Calculated properties

trigonal NbTa$_5$CN$_2$ (P3m1, trigonal) by DFT-r2SCAN => cell volume V (Z = 1) 122.0 Å³
orthorhombic Fe$_3$B (Pnma, orthorhombic) by DFT-r2SCAN => cell volume V (Z = 4) 159.8 Å³
CaCu5-type LaCo5 (P6/mmm) by DFT-PBEsol => unit cell volume 83.36 Å³, number of formula units Z 1
orthorhombic AgMo$_3$ (Cmmm, orthorhombic) by DFT-r2SCAN => cell volume (8 atoms) 128.0 Å³
yellow HgI$_2$ (Cmc2$_1$, orthorhombic) by HSE06+D3 => unit-cell volume 523.1 Å³, number of atoms in the cell 12, volume per atom 43.59 Å³
cubic GaAg$_4$Ca (F-43m, cubic) by DFT-r2SCAN => conventional cell volume 477.1 Å³, number of formula units Z 4, volume per atom 19.88 Å³
tetragonal In$_2$Ca$_3$ (P4/mbm, tetragonal) by DFT-r2SCAN => conventional cell volume 316.8 Å³, number of formula units Z 2
tetragonal TiLa$_2$H$_2$O$_4$ (I4/mmm, tetragonal) by DFT-r2SCAN => unit cell volume 223.7 Å³, number of formula units Z 2
orthorhombic AgPd$_2$Ca$_2$ (Immm, orthorhombic) by DFT-r2SCAN => volume of the conventional unit cell 218.0 Å³, number of formula units Z 2
L12 Pd$_3$Fe by DFT (LDA) => unit cell volume 54.36 Å³, number of formula units Z 1
B2SbAs (Cm) by PET-OMat-S (machine-learned potential) => conventional cell volume (Z = 6) 388.5 Å³
orthorhombic ordered Cs$_{0.75}$Rb$_{0.25}$Cl (Cmmm, orthorhombic) by PET-OMat-S (machine-learned potential) => cell volume V (16 atoms) 576.2 Å³